r²SCAN+rVV10 gives Sc$_2$SbTe in No. 123 a Sc 3d electron count per atom (filled states) of 1.9, a band center ε_3d − E$_F$ of occupied Sc states of -2.86 eV, a Sb 5s electron count per atom (filled states) of 1.6, a band center ε_5s − E$_F$ of occupied Sb states of -10.03 eV, a Sb 5p electron count per atom (filled states) of 4.1 and a band center ε_5p − E$_F$ of occupied Sb states of -3.08 eV.
r²SCAN predicts that Ba$_2$PO$_3$N in No. 62 has a Ba 5p electron count per atom (filled states) of 5.9, an occupied Ba 5p band centre relative to the VBM of -11.74 eV, a P 3p electron count per atom (filled states) of 1.1, an occupied P 3p band centre relative to the VBM of -5.28 eV, an O 2p electron count per atom (filled states) of 5.1 and an occupied O 2p band centre relative to the VBM of -3.64 eV.
r²SCAN predicts that BaZn$_2$In$_2$ in No. 139 has a Ba 5p electron count per atom (filled states) of 6.0, a band center ε_5p − E$_F$ of occupied Ba states of -13.56 eV, a Zn 3d electron count per atom (filled states) of 10, a band center ε_3d − E$_F$ of occupied Zn states of -7.31 eV, an In 5s electron count per atom (filled states) of 1.4 and a band center ε_5s − E$_F$ of occupied In states of -5.19 eV.
r²SCAN predicts that Ti$_2$FePt$_2$CuAl$_2$ in No. 115 has a Ti 3d electron count per atom (filled states) of 2.9, a band center ε_3d − E$_F$ of occupied Ti states of -2.57 eV, a Fe 3d electron count per atom (filled states) of 6.9, a band center ε_3d − E$_F$ of occupied Fe states of -1.94 eV, a Pt 5d electron count per atom (filled states) of 8.9 and a band center ε_5d − E$_F$ of occupied Pt states of -4.63 eV.